Calculated properties

compound; symmetry; theory; volume per atom [Å³/atom]
monoclinic CsSiPTe; C2; r2SCAN+rVV10; 32.4